First-principles data

With r2SCAN, we obtain for alpha-titanium (ε_biax = -1.6% in the (0001) plane) a bulk resistivity × MFP, basal plane of 13.70 10⁻¹⁶ Ω m², a product of resistivity and electron mean free path along the c direction of 10.30 10⁻¹⁶ Ω m², a strain energy per atom of 6.472 meV per atom and a mean in-plane normal stress in the tension-positive convention of -3.737 GPa.
With r2SCAN, we obtain for TaWC2 (P3m1) a bulk resistivity × MFP, basal plane of 17.65 10⁻¹⁶ Ω m² and a product of resistivity and electron mean free path along the c direction of 6.671 10⁻¹⁶ Ω m².
Calculations on AlCu (P4/mmm) with r2SCAN yield a bulk resistivity × MFP, basal plane of 10.62 10⁻¹⁶ Ω m² and a product of resistivity and electron mean free path along the c direction of 7.459 10⁻¹⁶ Ω m².
Calculations on AgLi (I41/amd) with PBE yield a bulk resistivity × MFP, basal plane of 12.41 10⁻¹⁶ Ω m² and a product of resistivity and electron mean free path along the c direction of 8.341 10⁻¹⁶ Ω m².
With r2SCAN, we obtain for PtTe (P-6m2) a bulk resistivity × MFP, basal plane of 18.51 10⁻¹⁶ Ω m² and a product of resistivity and electron mean free path along the c direction of 6.619 10⁻¹⁶ Ω m².
Calculations on B11 TiAg (P4/nmm) with PBEsol yield a bulk resistivity × MFP, basal plane of 16.45 10⁻¹⁶ Ω m² and a product of resistivity and electron mean free path along the c direction of 20.28 10⁻¹⁶ Ω m².
Calculations on hexagonal close-packed zinc metal with r2SCAN yield a bulk resistivity × MFP, basal plane of 11.79 10⁻¹⁶ Ω m² and a product of resistivity and electron mean free path along the c direction of 7.037 10⁻¹⁶ Ω m².
With PBEsol, we obtain for hcp Ag (P63/mmc) (-0.5% biaxial strain in the (0001) plane) a bulk resistivity × MFP, basal plane of 7.968 10⁻¹⁶ Ω m², a product of resistivity and electron mean free path along the c direction of 8.718 10⁻¹⁶ Ω m² and a mean in-plane normal stress in the tension-positive convention of -0.996 GPa.
With PBEsol, we obtain for HfNbC2 (R-3m) a bulk resistivity × MFP, basal plane of 10.94 10⁻¹⁶ Ω m² and a product of resistivity and electron mean free path along the c direction of 9.893 10⁻¹⁶ Ω m².
Calculations on NbRe2 (I4/mmm) with PBEsol yield a bulk resistivity × MFP, basal plane of 5.362 10⁻¹⁶ Ω m² and a product of resistivity and electron mean free path along the c direction of 6.759 10⁻¹⁶ Ω m².
Calculations on rock salt scandium monosulphide (ε_biax = +2% in the (111) plane) with r2SCAN yield a bulk resistivity × MFP, basal plane of 9.038 10⁻¹⁶ Ω m², a product of resistivity and electron mean free path along the c direction of 9.004 10⁻¹⁶ Ω m², a strain energy per atom of 7.128 meV per atom and a mean in-plane normal stress in the tension-positive convention of 3.088 GPa.
Calculations on HfRuPdSi2 (I-4m2) with r2SCAN yield a bulk resistivity × MFP, basal plane of 16.47 10⁻¹⁶ Ω m², a product of resistivity and electron mean free path along the c direction of 9.036 10⁻¹⁶ Ω m², a Poisson's ratio νH in the Hill approximation of 0.303, a polycrystalline longitudinal elastic wave velocity vl of 5.775 km s⁻¹, a transverse sound velocity vt of the polycrystalline aggregate of 3.071 km s⁻¹ and a θD from the mean sound velocity of 411.7 K.